Calculated properties

When Au<sub>4</sub>F<sub>3</sub>N<sub>3</sub> (C2, No. 5) is calculated with PET-MAD-S 1.6 (machine-learned potential), the volume of the unit cell is 293.2 Å³ and the number of atoms in the cell is 20.

When CdMgO<sub>3</sub>Sn (Pmm2, No. 25) is calculated with r²SCAN, the volume of the unit cell (Z = 2) is 207.6 Å³ and the volume per atom is 17.30 Å³.

We ran r²SCAN on HS<sub>2</sub>Sm (P2<sub>1</sub>/m, No. 11) and found that its volume of the unit cell is 162.6 Å³, its number of atoms in the cell is 8 and its volume per atom is 20.33 Å³.

We ran PBEsol on Sc2FeRu3C2P2 (Cm) and found that its volume of the unit cell is 260.4 Å³ and its number of atoms in the cell is 20.

We ran optB86b-vdW on Hg3(BF4)F (I-4) and found that its volume of the unit cell (18 atoms) is 481.7 Å³.

When Ge<sub>2</sub>SiSn (I-42d, No. 122) is calculated with r²SCAN, the volume of the unit cell is 394.7 Å³ and the number of atoms in the cell is 16.

When AsSc<sub>2</sub> (P4/nmm, No. 129) is calculated with PBEsol, the volume of the unit cell is 115.3 Å³, the number of atoms in the cell is 6 and the volume per atom is 19.21 Å³.

We ran r²SCAN on NiAs-type ScTe (P63/mmc) and found that its volume of the unit cell (4 atoms) is 102.6 Å³ and its volume per atom is 25.65 Å³.

We ran r²SCAN on CaTa2O6 (P-31m) and found that its volume of the unit cell is 119.6 Å³, its number of atoms in the cell is 9 and its volume per atom is 13.29 Å³.

We ran r²SCAN+U on CoMg<sub>2</sub>O<sub>8</sub>V<sub>2</sub> (Cmce, No. 64) and found that its volume of the unit cell (52 atoms) is 572.5 Å³.

When LiPSSn (Pca2<sub>1</sub>, No. 29) is calculated with r²SCAN, the volume of the unit cell is 372.8 Å³ and the number of formula units Z is 4.

We ran LAK on C<sub>3</sub>NbVW (Amm2, No. 38) and found that its volume of the unit cell (12 atoms) is 128.1 Å³.

We ran PBEsol on Li<sub>2</sub>O (Fm-3m, No. 225) and found that its volume of the unit cell is 96.42 Å³ and its number of formula units Z is 4.

When Al<sub>4</sub>InN<sub>6</sub>Sc (P3m1, No. 156) is calculated with PET-MAD-S 1.6 (machine-learned potential), the volume of the unit cell is 142.6 Å³ and the number of formula units Z is 1.

We ran r²SCAN+rVV10 on thiospinel CuS<sub>4</sub>Ti<sub>2</sub> and found that its volume of the unit cell is 983.9 Å³, its number of atoms in the cell is 56 and its volume per atom is 17.57 Å³.

When TaO (P4/nmm) is calculated with HSE06, the volume of the unit cell (Z = 2) is 45.49 Å³.